crystal  symmetry  case  functional  remark  result
Ti₂PtSi₂  Immm  -  PET-OMat-S (machine-learned potential)  -  lowest optical phonon at the zone centre (negative if imaginary) 121.1 cm⁻¹
Ba₂Au₃Ga  Fmmm  -  DFT-r2SCAN  -  volume 28 Å³ per atom
Sr2NiPtAl4  Amm2  -  DFT-r2SCAN  -  colour CIELAB (L*) 73; colour CIELAB (a*) 6; colour CIELAB (b*) 5; colour CIELAB (C*) 7
Mg₁₂Ga₆Al  R-3  -  DFT-r2SCAN  -  formation energy -0.1 eV per atom
epsilon-vanadyl phosphate (010)  Cc  outermost layer a half-occupied layer of O, subsurface V  DFT-r2SCAN  -  surface energy 0.9 J/m²
Gd₃GaO₆(110)/Y₂O₃(110) junction  -  -  r²SCAN+rVV10 with HSE06 band edges  4f levels left out  valence offset (film less substrate) 0.397 eV; conduction offset (film less substrate) 0.0451 eV
La₆NiRu₂  C2/m  -  DFT-r2SCAN  -  quadrupole coupling size (Ru) 49.4 MHz; highest NQR line (Ru) 14.2 MHz
triclinic Mn₄Al₁₁  -  -  DFT-r2SCAN  -  colour CIELAB (L*) 77; colour CIELAB (a*) 1; colour CIELAB (b*) 0.00; colour CIELAB (C*) 1